r²SCAN+rVV10 run on RbS3SnY in Pnma, 119Sn Mössbauer parameters finished: isomer shift against CaSnO3 or SnO2 (Sn) = 2.75 mm/s, quadrupole splitting (Sn) = 1.18 mm/s, field gradient Vzz (Sn) = -14.2 ×10²¹ V/m², field gradient's asymmetry (Sn) = 0.05
r²SCAN+SOC run on Ba2O6RhSr in Fm-3m finished: magnetic anisotropy constant = 0.17 MJ/m³, magnetic anisotropy energy = 0.16 meV per magnetic atom
r²SCAN+rVV10 with HSE06 band edges run on As2K4Zn in R-3m, Zn_i (remark: further charges may be stable) finished: transition level above valence band (+2/0) = 0.48 eV, transition level below conduction band (+2/0) = 0.95 eV
DFT-r2SCAN run on HfMoN2 in Pnma finished: free path beyond which half of the heat is carried at 300 K by the Boltzmann equation in r2SCAN = 45.8 nm, share of the heat-carrying phonons' scattering that is by four-phonon collisions in r2SCAN at 300 K = 2.72 %
DFT-r2SCAN run on B2C2La in I4/mcm finished: unscreened plasma energy of free electrons = 4.69 eV, least unscreened plasma energy over polarisations = 3.87 eV, lowest plasmon = 1.60 eV, width of clear window above plasmon = 0.00 eV, sunlight absorbed by an opaque piece = 55 %, daylight through a 10 nm film = 53 %
r²SCAN+rVV10 run on LaRh (010) on W2C (010) finished: work of separation = 3.11 J/m², shortest distance across = 2.09 Å, contact potential = -1.92 eV
r²SCAN+U run on CrFeO6Te in P4_2nm finished: net magnetic moment = 0.2 μB/atom
r²SCAN+rVV10 run on Mn2Zr3Se8 in C2/m finished: elastic constant (C46) = -1.5 GPa
DFT-r2SCAN run on Y6RhIn2 in P-62m finished: electrons per atom (filled shells, In 5p) = 2.6, band centre from the Fermi level (filled shells, In 5p) = -1.53 eV
DFT-r2SCAN run on Ag2Al2Au3 in C2/m finished: volume = 17 Å³/atom
HSE06+SOC run on As4HfPd4Zr2 in Pm, valence-band holes finished: highest power factor over relaxation time (300 K) = 2.6 ×10¹⁰ W/(m K² s), highest power factor over relaxation time (600 K) = 4.3 ×10¹⁰ W/(m K² s), highest power factor over relaxation time (900 K) = 4.9 ×10¹⁰ W/(m K² s)
r²SCAN+rVV10 run on K4S2Se2Si in P2_12_12 finished: density = 2.50 g/cm³, energy above competing phases = 70 meV/atom, cohesive energy = 3.49 eV/atom
rVV10 run on MoSe6V2 in P-1, P-1 order finished: density of states within about 0.4 eV of the Fermi level = 0.540 states/eV per atom, energy relative to the C2/m order = 20.46 meV/atom
DFT-HSE06 run on 2H-WS2 in P63/mmc, vacancy of S next to a vacancy of S (remark: v_S–v_S(-2) has its parts in two layers) finished: binding energy (positive if they attract) (Fermi level at the conduction band's bottom) = -0.06 eV
DFT-r2SCAN run on AgAu2Zn in P4/mmm finished: formation energy = -0.2 eV/atom
r²SCAN with the gap of HSE06, with independent particles run on Sr16Al8Ta3Nb5O48 in R-3m finished: film's extinction coefficient k at 193 nm = 1.26, film's refractive index n at 193 nm = 2.29
r²SCAN+rVV10 run on ordered In0.5Al0.5I2 in P2_1/m finished: nearest neighbours (Al–I) = 2.54 Å, nearest neighbours (In–I) = 3.40 Å
r²SCAN with HSE06 band edges run on Be3Se4Zn in P-43m, Ce_Zn finished: zero phonon line (hole capture at charge 0) = 2.85 eV, relaxation energy (hole capture at charge 0) = 0.56 eV, emission peak if radiative (hole capture at charge 0) = 2.28 eV, emission width at 300 K (hole capture at charge 0) = 0.44 eV
DFT-PBEsol run on Ag2TaAsO6 in P-1 (remark: doubtful) finished: hole mass (harmonic mean over directions) = 2.487 m_e
r²SCAN+rVV10 run on α-NaFeO2-type CeKS2 finished: rms displacement along one axis at 0 K (K) = 0.061 Å, rms displacement along one axis at 0 K (Ce) = 0.036 Å, rms displacement along one axis at 0 K (S) = 0.054 Å
SCAN+rVV10 run on AlCo2Cu2Ti3 in Pmm2 (remark: doubtful: it includes the strain energy of another functional's geometry) finished: formation energy = -0.2 eV/atom
DFT-r2SCAN run on Al3Ir2Y3 in Pnma finished: theoretical band gap with spin-orbit coupling = 0.00 eV
DFT-r2SCAN run on KCdIn6 in P4/mmm finished: nearest neighbours (In–In) = 2.85 Å, nearest neighbours (Cd–In) = 2.99 Å, nearest neighbours (K–In) = 3.89 Å
DD-r²SCANH run on Cs2HgSe4Si in I-4 finished: theoretical smallest direct gap = 2.938 eV
MACE-MPA-0 (machine-learned potential) run on BaFeLuO6Sr in F-43m finished: volume = 14 Å³/atom
DFT-HSE06 run on AsAu3H3La3P2 in R3 finished: mean electron effective mass = 0.18 m_e
r²SCAN+SOC run on CuGaSTe in I2_12_12_1 finished: valence split off energy = 0.28 eV, valence spin splitting = 0.00 meV, valence spin splitting coefficient α = 0.12 eV Å, conduction spin splitting = 0.00 meV, conduction spin splitting coefficient α = 0.09 eV Å
DFT-r2SCAN run on MnNi4 in Cmmm finished: density = 8.71 g/cm³, energy above competing phases = 2 meV/atom, cohesive energy = 4.53 eV/atom, states at Fermi level = 0.56 per eV per atom
DFT-r2SCAN run on Au3Pt in Pm-3m, on the lattice of PtPd3 finished: theoretical band gap = 0.0 eV
DFT-HSE06 run on (010) LaMgO6SrTa surface in Pc, 2 O termination above SrMgTaO, from the bulk band edges finished: surface ionization energy = 7.4 eV
DFT-r2SCAN run on (20-1) Cu4K2Se9Y4 surface in C2/m, K termination above half a layer of Se, Se, Cu and YCu finished: surface energy = 0.4 J/m2
DFT-r2SCAN run on Cu3O3Sc in Pnna finished: theoretical least direct gap = 1.46 eV